| formula | symmetry | method | threshold energy for direct absorption of 1 per micrometer [eV] | calculated absorption onset relative to the band gap [eV] | threshold energy for direct absorption of 10 per micrometer [eV] | α at 589 nm (direct transitions only) [per μm] | photovoltaic efficiency limit of a 0.5 μm film from direct optical transitions [%] |
|---|---|---|---|---|---|---|---|
| SrSnV2O8 | #164 | r2SCAN shifted to the HSE06 gap | 5.12 | 0.29 | 5.28 | 0.00 | 0.0 |
| AgZnGaF6 | P-31c | r2SCAN shifted to the HSE06 gap | 4.81 | 0.69 | 7.63 | 0.00 | 0.0 |
| Cs2CaCl4 | I4/mmm | r2SCAN+rVV10 shifted to the HSE06 gap | 6.63 | 0.11 | 7.31 | 0.00 | 0.0 |
| RbKNa2O2 | P-3m1 | r2SCAN shifted to the HSE06 gap | 3.28 | 0.03 | 4.23 | 0.00 | 2.4 |
| PbGe(PO4)2 | #12 | r2SCAN shifted to the HSE06 gap | 6.59 | 0.46 | 6.71 | 0.00 | 0.0 |
| NaLiFe2Si4O12 | #5 | r2SCAN+U shifted to the HSE06 gap | 4.15 | 0.12 | 4.61 | 0.00 | 0.0 |
| NaCuGaF6 | #163 | r2SCAN shifted to the HSE06 gap | 4.50 | 0.04 | 7.75 | 0.00 | 0.0 |
| K3Cd2PuO6 | C2/m | r2SCAN shifted to the HSE06 gap | 3.74 | 0.82 | 5.59 | 0.00 | 1.1 |
| CsKLi2Se2 | #99 | r2SCAN+rVV10 shifted to the HSE06 gap | 3.32 | 0.12 | 3.90 | 0.00 | 2.0 |
| K2Ag2HgCl6 | #12 | r2SCAN+rVV10 shifted to the HSE06 gap | 3.63 | 0.38 | 3.88 | 0.00 | 0.8 |
| BaP2O6 | #19 | r2SCAN shifted to the HSE06 gap | 8.28 | 0.89 | 9.01 | 0.00 | 0.0 |
| Li2IBr | #156 | r2SCAN shifted to the HSE06 gap with spin–orbit coupling | 5.16 | 0.32 | 6.40 | 0.00 | 0.0 |
| NbO(AsO4) | #62 | r2SCAN shifted to the HSE06 gap | 3.99 | 0.03 | 4.85 | 0.00 | 0.0 |
| CsTlW2O8 | #164 | r2SCAN shifted to the HSE06 gap | 5.09 | 0.20 | 5.65 | 0.00 | 0.0 |
| Ra2MnNbO6 | #139 | r2SCAN+U shifted to the HSE06 gap | 2.98 | 0.31 | 4.16 | 0.00 | 4.3 |
| YAtCl2 | #12 | r2SCAN shifted to the HSE06 gap with spin–orbit coupling | 3.48 | 0.18 | 3.79 | 0.00 | 1.2 |
| BaP3NO11 | #14 | r2SCAN shifted to the HSE06 gap | 5.01 | 0.01 | 5.34 | 0.00 | 0.0 |
| C22H38N2O6S2 | #2 | r2SCAN+rVV10 shifted to the HSE06 gap | 4.10 | 0.05 | 4.10 | 0.00 | 0.0 |
| BiWO4F | #12 | r2SCAN shifted to the HSE06 gap with spin–orbit coupling | 4.92 | 0.10 | 5.01 | 0.00 | 0.0 |
| C12H12N4NiO4 | #70 | r2SCAN+rVV10 shifted to the HSE06 gap | 3.92 | 0.26 | 4.94 | 0.00 | 0.2 |
| K4Nb2Si8O23 | #2 | r2SCAN shifted to the HSE06 gap | 5.83 | 0.10 | 6.11 | 0.00 | 0.0 |
| AcGaZrO5 | #15 | r2SCAN shifted to the HSE06 gap | 5.72 | 0.13 | 6.49 | 0.00 | 0.0 |
| AgTeO3 | #14 | r2SCAN shifted to the HSE06 gap | 3.39 | 0.05 | 3.51 | 0.00 | 1.7 |
| SrLaAlS4 | P21/m | r2SCAN shifted to the HSE06 gap | 3.50 | 0.87 | 4.09 | 0.00 | 1.7 |
| NaLaTe2O8 | #82 | r2SCAN shifted to the HSE06 gap | 4.35 | 0.03 | 4.87 | 0.00 | 0.0 |
| Ba3MgTa2O9 | #164 | r2SCAN shifted to the HSE06 gap | 5.22 | 0.34 | 5.57 | 0.00 | 0.0 |
| Mg3FeO4 | #12 | r2SCAN+U shifted to the HSE06 gap | 4.66 | 1.14 | 5.75 | 0.00 | 0.0 |
| C13H9N5O2 | #2 | r2SCAN+rVV10 shifted to the HSE06 gap | 3.00 | 0.06 | 3.12 | 0.00 | 4.3 |
| FrLiMnSe2 | #119 | r2SCAN+rVV10 shifted to the HSE06 gap | 3.42 | 0.30 | 3.71 | 0.00 | 1.5 |
| Cs2Li2USe4 | #12 | r2SCAN+rVV10 shifted to the HSE06 gap | 2.84 | 0.13 | 3.72 | 0.00 | 3.7 |
| BaYF5 | #15 | r2SCAN shifted to the HSE06 gap | 9.65 | 0.06 | 10.26 | 0.00 | 0.0 |
| Rb6PbBr8 | R-3 | r2SCAN shifted to the HSE06 gap with spin–orbit coupling | 4.11 | 0.04 | 4.11 | 0.00 | 0.0 |